Simulation summary

With LDA, we obtain for Hf6C (P-31m, No. 162) a density of electronic states g(E) within roughly 0.4 eV on either side of the Fermi level of 0.847 states/eV per atom. Calculations on Ti2InSn (P4/mmm, No. 123) with r²SCAN yield a magnetic moment of 0.0 μB/atom. Calculations on O on F's site in Al2GeO4F2 (Pnma) with r2SCAN with HSE06 band edges (remark: further charges may be stable) yield a (0/−) CTL above the VBM of 2.83 eV and a (0/−) CTL below the CBM of 3.64 eV. With HSE06 + spin-orbit coupling, we obtain for electron transport in AgInSnS4 (Imma, No. 74) a maximum power factor divided by relaxation time at 300 K of 2.4 ×10¹⁰ W/(m K² s), a maximum power factor divided by relaxation time at 600 K of 9.1 ×10¹⁰ W/(m K² s) and a maximum power factor divided by relaxation time at 900 K of 18 ×10¹⁰ W/(m K² s). Calculations on Li2LaZn2Si2 (R-3m) with r²SCAN yield a density of 4.48 g/cm^3, an energy relative to the most stable decomposition products of -29 meV/atom, a cohesive energy Ec of 3.29 eV/atom and a Fermi-level density of states of 0.20 per eV per atom. Calculations on tetraindium triselenide (Pnnm, No. 58) with r2SCAN+rVV10 yield a ⟨q_Bader⟩(In) of 0.68 e and a ⟨q_Bader⟩(Se) of -0.90 e. With r2SCAN+rVV10, we obtain for CuAu(101) on top of wurtzite-structured BeO(10−10) an interfacial distance of 2.68 Å. With r²SCAN, we obtain for BaZnGaAl2 (I4mm, No. 107) an electric field gradient (EFG) Vzz at barium nuclei of 4.09 ×10²¹ V/m², a η of the EFG at Ba of 0.00, an absolute value of the nuclear quadrupole coupling constant of barium of 23.3 MHz, a highest ν_NQR(Ba) of 11.7 MHz, an electric field gradient (EFG) Vzz at zinc nuclei of -0.35 ×10²¹ V/m² and a η of the EFG at Zn of 0.00. Calculations on Im-3m Mo(110) on Pnma LaGaO3(001) with r2SCAN+rVV10 (remark: this method failed a lab check: work of separation) yield a work of separation per unit area of 2.39 J/m2. With r2SCAN+rVV10, we obtain for In4GeTe4 (I-4, No. 82) a magnetic moment of 0.0 μB/atom. Calculations on C14H14CdN2O5 (P-1, No. 2) with HSE06 yield a theoretical band gap of 4.5 eV. With r2SCAN+rVV10, we obtain for K8TiAs4 (Fd-3m) an rms vibrational amplitude of potassium along a single axis at T = 0 K of 0.067 Å, an rms vibrational amplitude of titanium along a single axis at T = 0 K of 0.046 Å and an rms vibrational amplitude of arsenic along a single axis at T = 0 K of 0.048 Å. Calculations on Ag2Au5Al2 (C2/m) with r²SCAN yield a DOS(EF) (with SOC) of 0.28 per eV per atom. Calculations on LaRhPtGa2 (P4/nmm, No. 129) with r²SCAN yield a D(EF) of 0.43 per eV per atom. With PBEsol on HSE06 bands + spin-orbit coupling, we obtain for ordered Ga0.5Al0.5P (P3m1, No. 156) a μh,ab (300 K) of 194.7 cm²/(V s), a μh along c at 300 K of 119.7 cm²/(V s), a μp (∥ stress, 300 K) of 194.7 cm²/(V s) and a mean hole mobility transverse to the applied stress at 300 K of 157.2 cm²/(V s). With r²SCAN, we obtain for Zr3TaC4 (Cmmm) an rms vibrational amplitude of zirconium along a single axis at T = 298 K of 0.049 Å, an rms vibrational amplitude of tantalum along a single axis at T = 298 K of 0.053 Å and an rms vibrational amplitude of carbon along a single axis at T = 298 K of 0.059 Å. Calculations on Sr2Zn2Ga (C2/c, No. 15) with r²SCAN yield a C_abs/V of a small sphere in water (400–700 nm) of 25 μm²/μm³ and a C_abs/V of a small sphere in water (700–1350 nm) of 4.6 μm²/μm³. Calculations on AgCdTeBr (R3m, No. 160) with HSE06 yield a theoretical band gap of 1.7 eV. Calculations on melt-quenched amorphous (SiO2)0.634(SrO)0.366 with r2SCAN+rVV10 (remark: a learned potential made the glass) yield an average O Born effective charge Z* of -1.73 e, an average Si Born effective charge Z* of 3.06 e and an average Sr Born effective charge Z* of 2.41 e. With HSE06, we obtain for F on S's site in BaAuSF (Cmme) (remark: further charges may be stable) a (+/−) CTL above the VBM of 0.56 eV, a (+/−) CTL below the CBM of 1.80 eV, a (−/3−) CTL above the VBM of 2.17 eV and a (−/3−) CTL below the CBM of 0.19 eV. With BLYP, we obtain for a gold substitutional on iridium (AuIr) in Ti2IrSi2 (P4/mbm, No. 127) (substitution level 1/8) (remark: doubtful: it includes the strain energy of another functional's geometry) a ΔE_sub of 1.8 eV. Calculations on electron transport in Pt2Sc2O7 (Fd-3m, No. 227) with r2SCAN + spin-orbit coupling yield a Seebeck coefficient α for a doping density of 1e+18/cm³ at 600 K of -650 uV/K, a Seebeck coefficient α for a doping density of 1e+19/cm³ at 600 K of -452 uV/K, a Seebeck coefficient α for a doping density of 1e+20/cm³ at 600 K of -258 uV/K and a Seebeck coefficient α for a doping density of 1e+21/cm³ at 600 K of -93 uV/K. Calculations on zinc-blende boron monophosphide with LDA yield a C33 of 358 GPa, a C44 of 194 GPa and a C66 of 194 GPa. As measured, it has a C44 of 160 GPa (zincblende, 298 K, Brillouin scattering). Calculations on an isolated sheet of Hf2TiS2Se4 (C2/m, No. 12) (1-layer) with rVV10 yield a cleavage energy of 0.4 J/m2. With r²SCAN, we obtain for glaserite-type thallous molybdate (P-3m1, No. 164) an O 2p orbital occupancy per atom of 4.7 and an O 2p-band center vs. VBM (occupied states) of -2.33 eV. Calculations on V4ReMo3 (Fmmm, No. 69) with PBEsol yield an incompressibility of 258 GPa. With PBEsol, we obtain for A15 V3Pd (Pm-3n) a heat of formation of -0.2 eV/atom. Calculations on C16H16N2O4S (P2_1, No. 4) with r2SCAN+rVV10 yield a ⟨q_Bader⟩(C) of 0.02 e, a ⟨q_Bader⟩(H) of 0.07 e, a ⟨q_Bader⟩(O) of -0.92 e, a ⟨q_Bader⟩(N) of -0.44 e and a ⟨q_Bader⟩(S) of 3.16 e. Calculations on p-type carriers in SrC2O4·H2O (P-1, No. 2) with r2SCAN + spin-orbit coupling (remark: The holes are so heavy that they may hop rather than move in bands, which the calculation assumes) yield a Seebeck coefficient α for a doping density of 1e+18/cm³ at 600 K of 820 uV/K, a Seebeck coefficient α for a doping density of 1e+19/cm³ at 600 K of 622 uV/K, a Seebeck coefficient α for a doping density of 1e+20/cm³ at 600 K of 423 uV/K and a Seebeck coefficient α for a doping density of 1e+21/cm³ at 600 K of 225 uV/K. Calculations on LaSnSbO6 (P312, No. 149) with PBEsol yield a lowest zone-center optical phonon frequency (negative if imaginary) of 123.7 1/cm. Calculations on La5As4Te (C2/m, No. 12) with r2SCAN+rVV10 yield a modulus of rigidity (G) of 41.7 GPa, a modulus of elasticity of 104 GPa, a Poisson ratio of 0.25, a density of 6.17 g/cm^3, an incompressibility K of 69.7 GPa and a universal anisotropy index A^U of 1.1. Calculations on the nitrogen interstitial (N_i) in 2H-tungsten(IV) sulfide with r2SCAN+rVV10 with HSE06 band edges yield a zero-phonon line energy E_ZPL for capture of an electron by the defect with charge 0 of 0.91 eV, a reorganization energy for electron capture by the q = 0 defect of 0.11 eV, an avg. phonon energy (e⁻ capture at q = 0) of 32 meV, a lower bound on the HR factor for electron capture at charge 0 of 3.4, a classical electron capture barrier ΔEb (initial charge 0) of 1.49 eV and an emission peak energy for radiative electron capture in charge state 0 of 0.80 eV.